Crystal, Space group, System, Functional, Remark, q_max (most positive stable charge) [e]
beta-Ga2O3, C2/m, lithium replacing gallium paired with an interstitial lithium atom, HSE, the host may rearrange around Li_Ga–Li_i(+2); shallow levels aren't counted, 2
monoclinic ZrO2, P21/c, Ge on Zr's site next to interstitial F, HSE, Ge_Zr–F_i(+2) can rearrange into a lower defect; Ge_Zr–F_i can rearrange into a lower defect; the host may rearrange around Ge_Zr–F_i(+2); shallow levels aren't counted, 2